r2SCAN meta-GGA predicts that the magnesium vanadium oxide Mg₃V₂O₈ (space group No. 64) has a lattice thermal conductivity along a at 600 K by the Boltzmann equation in r2SCAN of 4.72 W/(m K), a lattice thermal conductivity along b at 600 K by the Boltzmann equation in r2SCAN of 4.33 W/(m K), a lattice thermal conductivity along c at 600 K by the Boltzmann equation in r2SCAN of 5.23 W/(m K), a free path beyond which half of the heat is carried at 600 K by the Boltzmann equation in r2SCAN of 17.6 nm, a mean lattice thermal conductivity with one isotope of each element at 600 K by the Boltzmann equation in r2SCAN of 4.77 W/(m K) and a share of the heat-carrying phonons' scattering that is by four-phonon collisions at 600 K by the Boltzmann equation in r2SCAN of 7.4 %.